First-principles data

CsCl-type TiRu; PBEsol+DMFT; Sommerfeld parameter γ: 1.288 mJ/(mol K²)
GdNiAs in P63/mmc, with the lattice vectors of LaNiAs; PBEsol+DMFT; Sommerfeld parameter γ: 3.372 mJ/(mol K²)
FeAlGe in P4/nmm; PBEsol+DMFT; Sommerfeld parameter γ: 5.190 mJ/(mol K²)
MgZr3Ir2NiGa2 in Amm2; PBEsol+DMFT; Sommerfeld parameter γ: 12.627 mJ/(mol K²)
BaTiSe3 in P63/mmc; PBEsol+DMFT; Sommerfeld parameter γ: 2.715 mJ/(mol K²)
Ti3MoRu3Co in P4mm; PBEsol+DMFT; Sommerfeld parameter γ: 34.360 mJ/(mol K²)
MgTi3C in Pm-3m, on the lattice of MgZr3C; PBEsol+DMFT; Sommerfeld parameter γ: 12.920 mJ/(mol K²)
MgCuS2 in P3m1, (11-20) surface, 3.8 Å film; PBEsol+DMFT; Sommerfeld parameter γ: 10.072 mJ/(mol K²)
HfTi2V2N5 (110) surface in I4/mmm, film 6.3 angstroms in thickness; PBEsol+DMFT; Sommerfeld parameter γ: 41.56 mJ/(mol K²)
MnNiP4 in P2/m; PBEsol+DMFT; Sommerfeld parameter γ: 4.128 mJ/(mol K²)
Ti2S in P-3m1, with the lattice vectors of Zr2S; PBEsol+DMFT; Sommerfeld parameter γ: 5.850 mJ/(mol K²)
SrFeAl2 in P21/m; PBEsol+DMFT; Sommerfeld parameter γ: 29.300 mJ/(mol K²)
ErCoZn in Imma; PBEsol+DMFT; Sommerfeld parameter γ: 6.192 mJ/(mol K²)
paramontroseite vanadium(IV) oxide (VO2), -2.4% (010) biaxial strain; PBEsol+DMFT; Sommerfeld parameter γ: 24.480 mJ/(mol K²)
ZrVAl2 in P4/mmm; PBEsol+DMFT; Sommerfeld parameter γ: 6.956 mJ/(mol K²)
YRuO3 in Pnma, +2.4% (010) biaxial strain; PBEsol+DMFT; Sommerfeld parameter γ: 50.35 mJ/(mol K²)
SrNbO3 (001) surface in Pnma, film 5.7 angstroms in thickness; PBEsol+DMFT; Sommerfeld parameter γ: 7.335 mJ/(mol K²)
ScHf2Fe9 in R-3m; PBEsol+DMFT; Sommerfeld parameter γ: 161.5 mJ/(mol K²)
GeTiTe3 in R-3; PBEsol+DMFT; Sommerfeld parameter γ: 12.995 mJ/(mol K²)
AuCu2GaS4 in C2; PBEsol+DMFT (remark: doubtful: differences from other cells or methods may come from unequal k-meshes, smearings or other settings); Sommerfeld parameter γ: 15.184 mJ/(mol K²)
Rh4Co5Ni in P-6m2; PBEsol+DMFT; Sommerfeld parameter γ: 138.6 mJ/(mol K²)
Cr2W5 in C2/m; PBEsol+DMFT; Sommerfeld parameter γ: 9.814 mJ/(mol K²)
FeGa2Si in P63/mmc, -3.6% biaxial strain in the (0001) plane; PBEsol+DMFT; Sommerfeld parameter γ: 4.584 mJ/(mol K²)
Ru8Co in I4/mmm; PBEsol+DMFT; Sommerfeld parameter γ: 81.522 mJ/(mol K²)